defect chalcopyrite mercury indium selenide
functional: HSE06 + SOC
S (undoped, τ ∝ 1/DOS, 900 K): -754 μV K⁻¹